Computed values

compound & symmetry & theory & result \\
\hline
LiGaSe2 & P-4m2, no. 115 & PET-OMat-S (machine-learned potential) & volume of the unit cell 94.97 Å³; number of atoms in the cell 4 \\
TiOS & I4/m, no. 87 & r²SCAN+rVV10 & volume of the unit cell 361.4 Å³; number of formula units Z 8 \\
SrIr2BeB & C2/c, no. 15 & r2SCAN & unit cell volume (20 atoms) 324.2 Å³ \\
SrCu2In5 & C2/m & HSE06 & unit-cell volume (16 atoms) 372.5 Å³; volume per atom 23.28 Å³ \\
AgAuSn2 & P4/mmm & SCAN+rVV10 & unit cell volume 84.62 Å³; number of formula units Z 1 \\
CuAgInSn & P3m1, no. 156 & PBEsol & unit cell volume 82.95 Å³; number of formula units Z 1 \\
PtI8 & C2/m, no. 12 & r²SCAN+D4 & unit cell volume 753.8 Å³; number of atoms in the cell 18 \\
B2 TaMo & - & PBEsol & cell volume V (Z = 1) 32.68 Å³; volume per atom 16.34 Å³ \\